DFT results

iron titanium oxide (Fe6Ti4O15) [P-1, #2] by harmonic phonons (r²SCAN+U, with PBEsol+U's Born charges) -> vibrational entropy at 298 K by r2SCAN+U 440 J/(mol K)
barium iron rhodium oxide (BaFeRhO6) [P312, #149] by r²SCAN+U -> isochoric heat capacity (50 K) 32.4 J/(mol K), isochoric heat capacity (100 K) 72.0 J/(mol K), isochoric heat capacity (200 K) 135.0 J/(mol K), isochoric heat capacity (298 K) 171.9 J/(mol K), isochoric heat capacity (600 K) 207.9 J/(mol K), isochoric heat capacity (1000 K) 218.7 J/(mol K)